Simulation summary

1. Ca2MgPd2 intermetallic [#71]: r2SCAN unit cell volume (10 atoms) 226.5 Å³, volume per atom 22.65 Å³
2. iridium platinum palladium silicide (IrPt2PdSi4) [#6]: PBEsol unit cell volume 116.5 Å³, number of atoms in the cell 8
3. potassium cadmium arsenide (K4CdAs2) [#166]: r2SCAN unit cell volume (hexagonal axes, 21 atoms) 805.8 Å³
4. BiCsSeS [#8]: r2SCAN unit cell volume 781.9 Å³, number of atoms in the cell 24
5. Bi2O3 [R3]: r2SCAN unit cell volume (hexagonal axes) 570.0 Å³, number of atoms in the cell 30
6. Be6C2N [I4/mmm]: r2SCAN unit cell volume 121.3 Å³, number of formula units Z 2
7. potassium cadmium thorium sulfide (K2CdThS4) [#10]: r2SCAN unit cell volume (Z = 1) 212.8 Å³, volume per atom 26.60 Å³
8. VNi4Pt4 intermetallic [#139]: r2SCAN unit cell volume 232.9 Å³, number of atoms in the cell 18
9. rock-salt ScAs [Fm-3m]: PBEsol unit cell volume 159.0 Å³, number of atoms in the cell 8
10. Mn2Cd2SeTe3 [#156]: r2SCAN unit cell volume 203.7 Å³, number of atoms in the cell 8, volume per atom 25.46 Å³
11. TiO2 [P3221]: PBEsol unit cell volume (9 atoms) 177.6 Å³, volume per atom 19.73 Å³
12. beta-Mo2HfO8: r2SCAN unit cell volume (44 atoms) 568.0 Å³
13. gold aluminum selenide (AuAlSe2) [#31]: PET-MAD-S 1.6+D3(BJ) (machine-learned potential) (remark: doubtful: it relaxed to a cell whose proportions differ from the given one's by over 8%) unit cell volume 191.8 Å³, number of formula units Z 2, volume per atom 23.98 Å³
14. K2AlF6 [P-3m1]: PBEsol unit cell volume 125.1 Å³, number of formula units Z 1
15. Ba3Al2In2 [Immm]: r2SCAN unit cell volume 521.5 Å³, number of formula units Z 2
16. Ni8OSe15 [#1]: r2SCAN unit cell volume (24 atoms) 435.8 Å³